First-principles data

Task: estimate the r2SCAN result for NaCm3SiS7 in P63.
Answer: average Bader volume of Na 7.5 Å^3, mean Bader volume per curium atom 19.5 Å^3, average Bader volume of Si 5.4 Å^3 and average Bader volume of S 26.5 Å^3

Q: What does r²SCAN+rVV10 give for C8H4Br3N in No. 14?
A: The average Bader volume of C is 10.2 Å^3, the average Bader volume of H is 5.8 Å^3, the average Bader volume of N is 15.0 Å^3 and the average Bader volume of Br is 34.2 Å^3.

Task: estimate the r2SCAN result for HoPtGe in Pnma.
Answer: average Bader volume of Ho 15.3 Å^3, average Bader volume of Pt 24.3 Å^3 and average Bader volume of Ge 17.5 Å^3

Task: estimate the r2SCAN result for Cu3SeS2 in No. 63.
Answer: average Bader volume of Cu 14.1 Å^3, average Bader volume of Se 23.1 Å^3 and average Bader volume of S 21.2 Å^3

Q: What does r²SCAN+U give for post-perovskite Fe2O3 in Cmcm?
A: The average Bader volume of Fe is 7.5 Å^3 and the average Bader volume of O is 10.9 Å^3.

Task: estimate the r2SCAN result for Ca2CuFeO3S in No. 129.
Answer: average Bader volume of Ca 12.1 Å^3, average Bader volume of Cu 12.3 Å^3, average Bader volume of Fe 7.8 Å^3, average Bader volume of O 13.6 Å^3 and average Bader volume of S 22.7 Å^3

Q: What does r2SCAN give for Rh6IrAl in P4/mmm?
A: The average Bader volume of Rh is 14.9 Å^3, the average Bader volume of Ir is 15.0 Å^3 and the average Bader volume of Al is 5.7 Å^3.

Q: What does r2SCAN give for clinopyroxene CaZnGe2O6 in C2/c?
A: The average Bader volume of Ca is 11.7 Å^3, the average Bader volume of Zn is 8.7 Å^3, the average Bader volume of Ge is 7.8 Å^3 and the average Bader volume of O is 13.9 Å^3.